Computed values

Compound; Space group; Method; RPBE molecular adsorption energy of N2 [eV]
(100) cubic Zr15WN16 surface; Im-3m; RPBE; -0.93
(100) orthorhombic ScCoAl surface; Amm2; RPBE; -1.24